When the W 4f7/2 photoelectron line of ReO3-type tungsten trioxide is calculated with HSE06, the electron binding energy with the valence band edge Ev taken as zero is 32.79 eV.

When the Cu 2p photoelectron line of wurtzite-stannite Cu2MgSiS4 (reference: copper, in space group 225) is calculated with r²SCAN, the electron binding energy with the valence band edge Ev taken as zero is 932.34 eV, the core-level binding energy shift is -0.36 eV, the core-level binding energy shift due to initial-state effects is -1.55 eV and the final-state screening contribution to the chemical shift is 1.20 eV.

When the Ba 3d5/2 photoelectron line of orthorhombic barium metaniobate (C2221) is calculated with HSE06, the electron binding energy with the valence band edge Ev taken as zero is 773.17 eV.

We ran r²SCAN on the O 1s core level of Y3GaO6 (Cmc21) (reference: IrO2, in space group 136) and found that its electron binding energy with the valence band edge Ev taken as zero is 527.91 eV, its core-level binding energy shift is -2.09 eV, its core-level binding energy shift due to initial-state effects is -3.82 eV and its final-state screening contribution to the chemical shift is 1.73 eV.